Computed values

r²SCAN and r²SCAN+rVV10 gives Pb₃O(BO₃)F (#57) an electronic permittivity of 4.56, a refractive index of 2.14, a birefringence of 0.104, a reflectance below the gap of 0.131, an electronic polarisability of 18.9 Å³ per formula unit and a highest polar longitudinal frequency of 1283 cm-1.
HSE06 hybrid DFT predicts that CaMgP₂O₇ (#2) has an electronic permittivity of 2.62, a refractive index of 1.62, a birefringence of 0.023, a reflectance below the gap of 0.056 and an electronic polarisability of 10.6 Å³ per formula unit.
Experimentally, Fe6S4O21(H2O)9 (borgstroemite, R-3m) has a refractive index of 1.816 (at 589 nm, single tabulated value). r²SCAN+U+rVV10 and HSE06 gives Fe₃(SO₄)₂(OH)₅·2H₂O (#1) an electronic permittivity of 3.13, an ionic permittivity of 5.27, a refractive index of 1.77, a birefringence of 0.103, a reflectance below the gap of 0.077 and an electronic polarisability of 26.0 Å³ per formula unit.
HSE06 hybrid DFT gives Sr₂CoO₂Cl₂ (#139) an electronic permittivity of 3.51, a refractive index of 1.87, a birefringence of 0.038, a reflectance below the gap of 0.093 and an electronic polarisability of 13.6 Å³ per formula unit.
r²SCAN+U and PBEsol+U predicts that Ce₃BeCrS₇ (#173) has an electronic permittivity of 8.06, an ionic permittivity of 9.84, a refractive index of 2.84, a birefringence of 0.085, a reflectance below the gap of 0.229 and an electronic polarisability of 44.1 Å³ per formula unit.
HSE06 hybrid DFT predicts that Mg2GaCr3S8 (R-3m) has an electronic permittivity of 6.44, a refractive index of 2.54, a birefringence of 0.072, a reflectance below the gap of 0.189 and an electronic polarisability of 40.9 Å³ per formula unit.
r2SCAN meta-GGA gives Na2S (Pnma) an electronic permittivity of 3.53, an ionic permittivity of 6.30, a refractive index of 1.88, a birefringence of 0.010, a reflectance below the gap of 0.093 and an electronic polarisability of 6.92 Å³ per formula unit.
r2SCAN meta-GGA predicts that GaVO₄ (#30) has an electronic permittivity of 6.23, an ionic permittivity of 20.4, a refractive index of 2.50, a birefringence of 0.286, a reflectance below the gap of 0.183 and an electronic polarisability of 8.88 Å³ per formula unit.
HSE06 hybrid DFT gives YAsO3 (R3m) an electronic permittivity of 3.08, a refractive index of 1.76, a birefringence of 0.074, a reflectance below the gap of 0.075 and an electronic polarisability of 8.51 Å³ per formula unit.
r²SCAN+U and HSE06 predicts that SnMoO₄ (#65) has an electronic permittivity of 5.09, an ionic permittivity of 10.1, a refractive index of 2.26, a birefringence of 0.384, a reflectance below the gap of 0.149 and an electronic polarisability of 9.83 Å³ per formula unit.
HSE06 hybrid DFT predicts that monoclinic SiP2O7 (P21/c) has an electronic permittivity of 2.55, a refractive index of 1.60, a birefringence of 0.006, a reflectance below the gap of 0.053 and an electronic polarisability of 9.01 Å³ per formula unit.
HSE06 hybrid DFT predicts that Ga2SnGeS6 (Fdd2) has an electronic permittivity of 5.86, a refractive index of 2.42, a birefringence of 0.244, a reflectance below the gap of 0.172 and an electronic polarisability of 34.9 Å³ per formula unit.
r2SCAN meta-GGA predicts that Sr₃Ge₂As₄ (#14) has an electronic permittivity of 9.73.
r²SCAN+U and HSE06 predicts that Ba₃Ta₂VO₉ (#164) has an electronic permittivity of 5.06, an ionic permittivity of 17.5, a refractive index of 2.25, a birefringence of 0.000, a reflectance below the gap of 0.148 and an electronic polarisability of 28.3 Å³ per formula unit.
r2SCAN meta-GGA gives LaSeF (P63/mmc) an electronic permittivity of 5.78, an ionic permittivity of 13.0, a refractive index of 2.40, a birefringence of 0.095, a reflectance below the gap of 0.170 and an electronic polarisability of 9.34 Å³ per formula unit.
HSE06 hybrid DFT predicts that Ba₂WMoO₈ (#82) has an electronic permittivity of 3.22, a refractive index of 1.79, a birefringence of 0.004, a reflectance below the gap of 0.081 and an electronic polarisability of 20.5 Å³ per formula unit.